Computed values

Nb2AuC [P63/mmc], +3% biaxial strain in the (11-20) plane
functional: PBEsol+DMFT
Sommerfeld parameter γ: 5.864 mJ/(mol K²)

tetragonal CsZn4P3 [P4/mmm]
functional: DFT (r2SCAN)
constant-volume heat capacity (Cv, 50 K): 74.4 J/(mol K)
constant-volume heat capacity (Cv, 100 K): 129.6 J/(mol K)
constant-volume heat capacity (Cv, 200 K): 173.6 J/(mol K)
constant-volume heat capacity (Cv, 298 K): 187.2 J/(mol K)
constant-volume heat capacity (Cv, 600 K): 196.0 J/(mol K)
constant-volume heat capacity (Cv, 1000 K): 198.4 J/(mol K)